Simulation summary

Crystal & Space group & Functional & Result \\
\hline
TaTi2NbO8 & Pmmm, no. 47 & DFT (r2SCAN) & unit-cell volume (12 atoms) 134.6 Å³ \\
BaNiC & R-3m & DFT (r2SCAN) & volume of the conventional unit cell (hexagonal axes, Z = 66) 4000 Å³ \\
Ti2TaB6 & R-3m, no. 166 & DFT (r2SCAN) & unit cell volume (hexagonal axes, Z = 3) 235.2 Å³ \\
PtPd2Li & P4/mmm, no. 123 & WC & unit cell volume (Z = 1) 56.45 Å³ \\
Sn3MoO6 & P21/c, no. 14 & r²SCAN+rVV10 & unit cell volume 587.2 Å³; number of atoms in the cell 40 \\
AgPbI3 & Cmcm & DFT (r2SCAN) & unit cell volume 737.8 Å³; number of formula units Z 4 \\
Ba24TiV7O40 & I-4m2, no. 119 & r²SCAN+U & unit cell volume (Z = 2) 2517 Å³; volume per atom 17.48 Å³ \\
Pa3Ni4Si4 & Immm & DFT (r2SCAN) & unit-cell volume 358.6 Å³; number of atoms in the cell 22; volume per atom 16.30 Å³ \\
Fe3Co5 & P-4m2, no. 115 & r²SCAN+rVV10 & unit cell volume 89.28 Å³; number of formula units Z 1 \\
TiNH & F-43m & SCAN+rVV10 & cell volume V (Z = 4) 100.2 Å³ \\
Nb3Al2C2 & I4/mmm, no. 139 & DFT (r2SCAN) & conventional cell volume 192.6 Å³; number of atoms in the cell 14 \\
Rb2KCmF6 & P21/c, no. 14 & DFT (r2SCAN) & conventional cell volume 413.4 Å³; number of atoms in the cell 20 \\
Cd3AsI3 & Cm, no. 8 & DFT (r2SCAN) & unit-cell volume (Z = 2) 534.0 Å³ \\
CsCl-type SrCd & - & DFT-PBEsol & cell volume V 63.05 Å³; number of formula units Z 1 \\
tetradymite-type Sb2SeTe2 & R-3m & PET-OMat-S+D3(BJ) (machine-learned potential) & cell volume (hexagonal axes) 450.5 Å³; number of formula units Z 3; volume per atom 30.04 Å³ \\
TlFeC3O4N & P213, no. 198 & DFT (r2SCAN) & unit cell volume 694.4 Å³; number of atoms in the cell 40; volume per atom 17.36 Å³ \\
Rh6In3SbS4 & P2/m, no. 10 & hybrid DFT (HSE06) & conventional cell volume (Z = 1) 246.1 Å³; volume per atom 17.58 Å³ \\
Y3Ir & Cmcm & DFT (r2SCAN) & cell volume V 435.1 Å³; number of atoms in the cell 16 \\
ordered Ta0.75Nb0.25C & Cmmm, no. 65 & DFT (r2SCAN) & unit cell volume (16 atoms) 178.3 Å³; volume per atom 11.14 Å³ \\
Ti2CrRu & Fm-3m, no. 225 & SevenNet-l3i5 (machine-learned potential) & cell volume (Z = 4) 231.6 Å³ \\
Eu2NiP3 & Pnma, no. 62 & PBE+U & volume of the conventional unit cell (24 atoms) 512.4 Å³ \\
α-Sr2CrO4 & I4/mmm & SevenNet-0 (machine-learned potential) & conventional cell volume 187.9 Å³; number of atoms in the cell 14; volume per atom 13.42 Å³ \\
B20 CoSi & - & vdW-DF-cx & volume of the unit cell (8 atoms) 85.91 Å³ \\
AlGeTe3 & Cmc21, no. 36 & r²SCAN+rVV10 & volume of the unit cell (20 atoms) 603.2 Å³ \\